DFT results

r2SCAN+rVV10 predicts that Ra4Ba4PtHf7O24 (space group P-43m) has a volume of the conventional unit cell of 578.4 Å³, a number of atoms in the cell of 40 and a volume per atom of 14.46 Å³.
r2SCAN predicts that Pd6GeBi2 (space group Immm) has a unit cell volume (18 atoms) of 345.8 Å³ and a volume per atom of 19.21 Å³.